DFT results

DFT (PBE) run on P₃Ru₃Sc₂Zr (Amm2, orthorhombic) finished: volume of the unit cell (Z = 2) = 272.9 Å³
DFT (PBEsol) run on Cu₂Se₅Sr₂Zr (C2/m, monoclinic) finished: unit cell volume = 450.2 Å³, number of atoms in the cell = 20
r2SCAN meta-GGA run on Hf₂MoPt (Fm3̄m, cubic) finished: unit cell volume = 283.4 Å³, number of atoms in the cell = 16
r2SCAN meta-GGA run on Al4PAs3 (R3m) finished: conventional cell volume (hexagonal axes) = 534.0 Å³, number of formula units Z = 3
r²SCAN+rVV10 run on AuFe₂Pd₃ (P4/mmm, tetragonal) finished: unit cell volume (Z = 1) = 86.24 Å³
r²SCAN+U run on CaMnO3 (R-3c) finished: unit cell volume (hexagonal axes) = 309.3 Å³, number of atoms in the cell = 30
PBEsol0+SOC run on Ba4SbI2Cl3 (Cm) finished: conventional cell volume (20 atoms) = 850.3 Å³, volume per atom = 42.51 Å³
DFT (PBE) run on NbTi₅ (Cm, monoclinic) finished: cell volume = 210.5 Å³, number of formula units Z = 2
r2SCAN meta-GGA run on CoGaTi (P6̄2m, hexagonal) finished: cell volume V = 121.0 Å³, number of atoms in the cell = 9
TM run on AsBr₆InRb₂ (R3̄, rhombohedral) finished: unit cell volume (hexagonal axes) = 1024 Å³, number of atoms in the cell = 30, volume per atom = 34.12 Å³
r²SCAN+rVV10 run on AgMg2InTe4 (I-4) finished: unit-cell volume (16 atoms) = 534.7 Å³
DFT (PBE) run on B₃N₂Ta₃Zr₂ (Cmcm, orthorhombic) finished: unit cell volume (40 atoms) = 467.6 Å³, volume per atom = 11.69 Å³
r2SCAN meta-GGA run on AuGdO₃ (Pnma, orthorhombic) finished: unit-cell volume = 272.0 Å³, number of atoms in the cell = 20
DFT (PBEsol) run on CoMn₄Pt₃ (Pmmm, orthorhombic) finished: unit cell volume (Z = 1) = 109.9 Å³
r2SCAN meta-GGA run on Al₂Fe₃ (Fdd2, orthorhombic) finished: volume of the unit cell (Z = 8) = 506.4 Å³
r²SCAN+rVV10 run on AgCs₂I₆Sb (I4/m, tetragonal) finished: volume of the conventional unit cell = 838.8 Å³, number of atoms in the cell = 20, volume per atom = 41.94 Å³